Computed values

| Crystal | Space group | Method | Result |
|---|---|---|---|
| Zr4CoGa12 | Im-3m, #229 | r²SCAN | plasma frequency 4.44 eV; rms Fermi velocity 5.71 ×10⁵ m/s; resistivity times mean free path 15.3 ×10⁻¹⁶ Ω m² |
| Zr8Ag | I4/mmm, #139 | r²SCAN | plasma frequency 4.20 eV; rms Fermi velocity 3.09 ×10⁵ m/s; resistivity times mean free path 9.24 ×10⁻¹⁶ Ω m²; lowest plasma frequency 3.00 eV; highest plasma frequency 5.91 eV; resistivity times mean free path along best axis 4.79 ×10⁻¹⁶ Ω m² |
| La6ScAg5 | Cmmm, #65 | r²SCAN | plasma frequency 2.44 eV; rms Fermi velocity 3.01 ×10⁵ m/s; resistivity times mean free path 26.6 ×10⁻¹⁶ Ω m²; lowest plasma frequency 2.31 eV; highest plasma frequency 2.62 eV; resistivity times mean free path along best axis 24.1 ×10⁻¹⁶ Ω m² |
| YZrRh2 | P4/mmm, #123 | r²SCAN | plasma frequency 5.50 eV; rms Fermi velocity 5.43 ×10⁵ m/s; resistivity times mean free path 9.46 ×10⁻¹⁶ Ω m²; lowest plasma frequency 4.61 eV; highest plasma frequency 5.89 eV; resistivity times mean free path along best axis 8.57 ×10⁻¹⁶ Ω m² |
| Mo3Rh3Pd2 | Immm | r²SCAN | plasma frequency 5.15 eV; rms Fermi velocity 4.19 ×10⁵ m/s; resistivity times mean free path 8.55 ×10⁻¹⁶ Ω m²; lowest plasma frequency 3.85 eV; highest plasma frequency 5.69 eV; resistivity times mean free path along best axis 6.90 ×10⁻¹⁶ Ω m² |
| MgTiNi2Sn2 | R3m, #160 | r²SCAN | plasma frequency 3.50 eV; rms Fermi velocity 3.42 ×10⁵ m/s; resistivity times mean free path 15.7 ×10⁻¹⁶ Ω m²; lowest plasma frequency 2.71 eV; highest plasma frequency 3.83 eV; resistivity times mean free path along best axis 12.7 ×10⁻¹⁶ Ω m² |
| Ni9Ge2As | P4/mmm, #123 | r²SCAN | plasma frequency 2.42 eV; rms Fermi velocity 2.65 ×10⁵ m/s; resistivity times mean free path 23.5 ×10⁻¹⁶ Ω m²; lowest plasma frequency 2.09 eV; highest plasma frequency 2.57 eV; resistivity times mean free path along best axis 21.0 ×10⁻¹⁶ Ω m² |
| Sc5Rh4Al | P4/mmm, #123 | r²SCAN | plasma frequency 3.71 eV; rms Fermi velocity 5.16 ×10⁵ m/s; resistivity times mean free path 19.7 ×10⁻¹⁶ Ω m²; lowest plasma frequency 3.41 eV; highest plasma frequency 3.85 eV; resistivity times mean free path along best axis 17.2 ×10⁻¹⁶ Ω m² |
| DyTl | Pm-3m | r²SCAN | plasma frequency 4.45 eV; rms Fermi velocity 5.38 ×10⁵ m/s; resistivity times mean free path 18.3 ×10⁻¹⁶ Ω m² |
| MgPdZn11 | C2/m, #12 | r²SCAN | plasma frequency 6.20 eV; rms Fermi velocity 8.80 ×10⁵ m/s; resistivity times mean free path 12.2 ×10⁻¹⁶ Ω m²; lowest plasma frequency 5.56 eV; highest plasma frequency 6.59 eV; resistivity times mean free path along best axis 11.0 ×10⁻¹⁶ Ω m² |
| MnCoPdGa | F-43m, #216 | r²SCAN | plasma frequency 5.91 eV; rms Fermi velocity 8.24 ×10⁵ m/s; resistivity times mean free path 12.4 ×10⁻¹⁶ Ω m²; spin polarisation of current 88 % |
| Y3Pd12Cu | P4/mmm, #123 | r²SCAN | plasma frequency 3.40 eV; rms Fermi velocity 3.14 ×10⁵ m/s; resistivity times mean free path 17.8 ×10⁻¹⁶ Ω m²; lowest plasma frequency 2.50 eV; highest plasma frequency 3.77 eV; resistivity times mean free path along best axis 14.8 ×10⁻¹⁶ Ω m² |
| ErRh2Ge2 | I4/mmm | r²SCAN | plasma frequency 4.13 eV; rms Fermi velocity 4.75 ×10⁵ m/s; resistivity times mean free path 16.0 ×10⁻¹⁶ Ω m²; lowest plasma frequency 3.48 eV; highest plasma frequency 5.20 eV; resistivity times mean free path along best axis 11.2 ×10⁻¹⁶ Ω m² |
| Zr2Co3Zn | R-3m, #166 | r²SCAN | plasma frequency 3.47 eV; rms Fermi velocity 2.59 ×10⁵ m/s; resistivity times mean free path 12.1 ×10⁻¹⁶ Ω m²; lowest plasma frequency 3.38 eV; highest plasma frequency 3.65 eV; resistivity times mean free path along best axis 11.1 ×10⁻¹⁶ Ω m² |
| BaAg2BSe4 | I-42m, #121 | r²SCAN | plasma frequency 2.28 eV; rms Fermi velocity 3.06 ×10⁵ m/s; resistivity times mean free path 32.3 ×10⁻¹⁶ Ω m²; lowest plasma frequency 2.24 eV; highest plasma frequency 2.30 eV; resistivity times mean free path along best axis 31.7 ×10⁻¹⁶ Ω m² |
| YMg2Al | P4/mmm, #123 | r²SCAN | plasma frequency 4.83 eV; rms Fermi velocity 6.41 ×10⁵ m/s; resistivity times mean free path 14.4 ×10⁻¹⁶ Ω m²; lowest plasma frequency 4.18 eV; highest plasma frequency 5.13 eV; resistivity times mean free path along best axis 12.9 ×10⁻¹⁶ Ω m² |
| Cr2IrTe6 | C2/m | r2SCAN+rVV10 | plasma frequency 2.70 eV; rms Fermi velocity 3.71 ×10⁵ m/s; resistivity times mean free path 27.0 ×10⁻¹⁶ Ω m²; lowest plasma frequency 1.61 eV; highest plasma frequency 3.60 eV; resistivity times mean free path along best axis 15.2 ×10⁻¹⁶ Ω m² |
| CaMg2Au4In | R-3m, #166 | r²SCAN | plasma frequency 6.17 eV; rms Fermi velocity 9.64 ×10⁵ m/s; resistivity times mean free path 12.9 ×10⁻¹⁶ Ω m²; lowest plasma frequency 6.03 eV; highest plasma frequency 6.23 eV; resistivity times mean free path along best axis 12.6 ×10⁻¹⁶ Ω m² |
| ZrRhCu4 | F-43m | r²SCAN | plasma frequency 3.74 eV; rms Fermi velocity 3.13 ×10⁵ m/s; resistivity times mean free path 11.8 ×10⁻¹⁶ Ω m² |
| PdPt9Cu2 | P4/mmm, #123 | r²SCAN | plasma frequency 5.53 eV; rms Fermi velocity 4.34 ×10⁵ m/s; resistivity times mean free path 7.86 ×10⁻¹⁶ Ω m²; lowest plasma frequency 5.09 eV; highest plasma frequency 5.74 eV; resistivity times mean free path along best axis 7.42 ×10⁻¹⁶ Ω m² |
| Y2VMoSi2C | Cm, #8 | r²SCAN | plasma frequency 2.49 eV; rms Fermi velocity 3.08 ×10⁵ m/s; resistivity times mean free path 26.6 ×10⁻¹⁶ Ω m²; lowest plasma frequency 2.23 eV; highest plasma frequency 2.63 eV; resistivity times mean free path along best axis 24.5 ×10⁻¹⁶ Ω m² |
| CuAu3ZnGa | P21/m | r²SCAN | plasma frequency 6.22 eV; rms Fermi velocity 9.96 ×10⁵ m/s; resistivity times mean free path 13.3 ×10⁻¹⁶ Ω m²; lowest plasma frequency 6.05 eV; highest plasma frequency 6.44 eV; resistivity times mean free path along best axis 12.8 ×10⁻¹⁶ Ω m² |
| V3RuIr2 | P4/mmm | r²SCAN | plasma frequency 5.78 eV; rms Fermi velocity 4.55 ×10⁵ m/s; resistivity times mean free path 7.18 ×10⁻¹⁶ Ω m²; lowest plasma frequency 4.18 eV; highest plasma frequency 6.43 eV; resistivity times mean free path along best axis 5.63 ×10⁻¹⁶ Ω m² |
| Ta3S4 | C2/m, #12 | r²SCAN | plasma frequency 2.45 eV; rms Fermi velocity 3.10 ×10⁵ m/s; resistivity times mean free path 27.5 ×10⁻¹⁶ Ω m²; lowest plasma frequency 1.54 eV; highest plasma frequency 3.32 eV; resistivity times mean free path along best axis 15.6 ×10⁻¹⁶ Ω m² |